Simulation summary

Q: What does r2SCAN + SOC give for C₂₂H₁₈CdN₈O₈ (#2)?
A: The valence-band spin splitting is 0.00 meV, the α (VB spin splitting) is 0.00 eV Å, the conduction band spin-splitting energy is 0.00 meV and the conduction-band spin-splitting coefficient α is 0.00 eV Å.

Task: estimate the r2SCAN + SOC result for Na₃LiTh₂Te₆ (#12).
Answer: valence-band spin splitting 0.00 meV, α (VB spin splitting) 0.00 eV Å, conduction band spin-splitting energy 0.00 meV and conduction-band spin-splitting coefficient α 0.00 eV Å

Q: What does r2SCAN + SOC give for Sr4Ti3Nb2O15 (R-3m)?
A: The valence-band spin splitting is 0.00 meV, the α (VB spin splitting) is 0.00 eV Å, the Δ_SO (conduction band) is 0.067 eV, the conduction band spin-splitting energy is 0.00 meV and the conduction-band spin-splitting coefficient α is 0.00 eV Å.

Q: What does r2SCAN + SOC give for BaPb₂P₂ (#166)?
A: The valence-band spin splitting is 0.00 meV, the α (VB spin splitting) is 0.00 eV Å, the conduction band spin-splitting energy is 0.00 meV and the conduction-band spin-splitting coefficient α is 0.00 eV Å.

Q: What does r2SCAN + SOC give for CsCaCuH4 (P21/m)?
A: The valence-band spin splitting is 0.00 meV, the α (VB spin splitting) is 0.00 eV Å, the conduction band spin-splitting energy is 0.00 meV and the conduction-band spin-splitting coefficient α is 0.00 eV Å.

Task: estimate the r2SCAN + SOC result for Ca₄MgAl₂Si₃O₁₄ (#1).
Answer: valence-band spin splitting 0.00 meV and conduction band spin-splitting energy 0.00 meV

Q: What does r2SCAN + SOC give for C₁₂H₁₄N₂O₅ (#2)?
A: The valence-band spin splitting is 0.00 meV, the α (VB spin splitting) is 0.00 eV Å, the conduction band spin-splitting energy is 0.00 meV and the conduction-band spin-splitting coefficient α is 0.00 eV Å.

Task: estimate the r2SCAN + SOC result for RbInAs (#12).
Answer: valence-band spin splitting 0.00 meV, α (VB spin splitting) 0.00 eV Å, conduction band spin-splitting energy 0.00 meV and conduction-band spin-splitting coefficient α 0.00 eV Å

Task: estimate the r2SCAN + SOC result for ordered Mg₀.₅Zn₀.₅Br₂ (#12).
Answer: valence-band spin splitting 0.00 meV, α (VB spin splitting) 0.00 eV Å, conduction band spin-splitting energy 0.00 meV and conduction-band spin-splitting coefficient α 0.00 eV Å

Q: What does r2SCAN + SOC give for C₇H₆O₂ (#14)?
A: The valence-band spin splitting is 0.00 meV, the α (VB spin splitting) is 0.00 eV Å, the conduction band spin-splitting energy is 0.00 meV and the conduction-band spin-splitting coefficient α is 0.00 eV Å.

Q: What does r2SCAN + SOC give for AgGaGeO₄ (#82)?
A: The valence-band spin splitting is 62 meV and the conduction band spin-splitting energy is 0.00 meV.

Q: What does r2SCAN + SOC give for Na₂HfTe₃ (#12)?
A: The valence-band spin splitting is 0.00 meV, the α (VB spin splitting) is 0.00 eV Å, the conduction band spin-splitting energy is 0.00 meV and the conduction-band spin-splitting coefficient α is 0.00 eV Å.

Task: estimate the r2SCAN + SOC result for K₂Mg₂InCl₇ (#139).
Answer: valence-band spin splitting 0.00 meV, α (VB spin splitting) 0.00 eV Å, conduction band spin-splitting energy 0.00 meV and conduction-band spin-splitting coefficient α 0.00 eV Å

Q: What does r2SCAN + SOC give for Pb5ZnGa6S15 (Ama2)?
A: The valence-band spin splitting is 1 meV and the conduction band spin-splitting energy is 160 meV.

Q: What does r2SCAN + SOC give for Y₂HgI₆ (#162)?
A: The valence-band spin splitting is 0.00 meV, the α (VB spin splitting) is 0.00 eV Å, the conduction band spin-splitting energy is 0.00 meV and the conduction-band spin-splitting coefficient α is 0.00 eV Å.

Q: What does r2SCAN + SOC give for Li₂PbSnSeS₃ (#8)?
A: The valence-band spin splitting is 17 meV, the α (VB spin splitting) is 0.08 eV Å and the conduction band spin-splitting energy is 1100 meV.

Task: estimate the r2SCAN + SOC result for C₁₄H₂₄AuKN₂O₆S₂ (#2).
Answer: valence-band spin splitting 0.00 meV, α (VB spin splitting) 0.00 eV Å, conduction band spin-splitting energy 0.00 meV and conduction-band spin-splitting coefficient α 0.00 eV Å

Q: What does r2SCAN + SOC give for Rb3NaTiO4 (P21/c)?
A: The valence-band spin splitting is 0.00 meV, the α (VB spin splitting) is 0.00 eV Å, the conduction band spin-splitting energy is 0.00 meV and the conduction-band spin-splitting coefficient α is 0.00 eV Å.

Q: What does r2SCAN + SOC give for Ba₄AsI₅ (#12)?
A: The valence-band spin splitting is 0.00 meV, the α (VB spin splitting) is 0.00 eV Å, the conduction band spin-splitting energy is 0.00 meV and the conduction-band spin-splitting coefficient α is 0.00 eV Å.

Q: What does r2SCAN + SOC give for CsCd2ScBr8 (C2/m)?
A: The valence-band spin splitting is 0.00 meV, the α (VB spin splitting) is 0.00 eV Å, the conduction band spin-splitting energy is 0.00 meV and the conduction-band spin-splitting coefficient α is 0.00 eV Å.

Q: What does r2SCAN + SOC give for TlYSe2 (R-3m)?
A: The valence-band spin splitting is 0.00 meV, the α (VB spin splitting) is 0.00 eV Å, the conduction band spin-splitting energy is 0.00 meV and the conduction-band spin-splitting coefficient α is 0.00 eV Å.

Task: estimate the r2SCAN + SOC result for Na8CeO6 (R-3).
Answer: valence-band spin splitting 0.00 meV, α (VB spin splitting) 0.00 eV Å, conduction band spin-splitting energy 0.00 meV and conduction-band spin-splitting coefficient α 0.00 eV Å

Task: estimate the r2SCAN + SOC result for CsSb₂ (#12).
Answer: valence-band spin splitting 0.00 meV, α (VB spin splitting) 0.00 eV Å, conduction band spin-splitting energy 0.00 meV and conduction-band spin-splitting coefficient α 0.00 eV Å

Task: estimate the r2SCAN + SOC result for Rb₂GeB₄O₉ (#4).
Answer: valence-band spin splitting 0.00 meV and conduction band spin-splitting energy 0.00 meV

Q: What does r2SCAN + SOC give for Tl₂Ac₂Ti₃O₁₀ (#139)?
A: The valence-band spin splitting is 0.00 meV, the α (VB spin splitting) is 0.00 eV Å, the conduction band spin-splitting energy is 0.00 meV and the conduction-band spin-splitting coefficient α is 0.00 eV Å.

Task: estimate the r2SCAN + SOC result for C₃H₁₀N₁₀O₂ (#2).
Answer: valence-band spin splitting 0.00 meV, α (VB spin splitting) 0.00 eV Å, conduction band spin-splitting energy 0.00 meV and conduction-band spin-splitting coefficient α 0.00 eV Å

Task: estimate the r2SCAN + SOC result for KCaZnBr₅ (#15).
Answer: valence-band spin splitting 0.00 meV, α (VB spin splitting) 0.00 eV Å, conduction band spin-splitting energy 0.00 meV and conduction-band spin-splitting coefficient α 0.00 eV Å

Q: What does r2SCAN + SOC give for Ca₃(BO₃)P (#194)?
A: The valence-band spin splitting is 0.00 meV, the α (VB spin splitting) is 0.00 eV Å, the conduction band spin-splitting energy is 0.00 meV and the conduction-band spin-splitting coefficient α is 0.00 eV Å.

Task: estimate the r2SCAN + SOC result for SrIn₂N₂ (#194).
Answer: valence-band spin splitting 0.00 meV, α (VB spin splitting) 0.00 eV Å, conduction band spin-splitting energy 0.00 meV and conduction-band spin-splitting coefficient α 0.00 eV Å

Q: What does r2SCAN + SOC give for LaHfNbO6 (P-31c)?
A: The valence-band spin splitting is 0.00 meV, the α (VB spin splitting) is 0.00 eV Å, the conduction band spin-splitting energy is 0.00 meV and the conduction-band spin-splitting coefficient α is 0.00 eV Å.

Task: estimate the r2SCAN + SOC result for ZnN₄H₈Te (#4).
Answer: valence-band spin splitting 65 meV, α (VB spin splitting) 0.21 eV Å and conduction band spin-splitting energy 0.00 meV

Task: estimate the r2SCAN + SOC result for ordered Cs₀.₂₅K₀.₇₅H (#139).
Answer: valence-band spin splitting 0.00 meV, α (VB spin splitting) 0.00 eV Å, conduction band spin-splitting energy 0.00 meV and conduction-band spin-splitting coefficient α 0.00 eV Å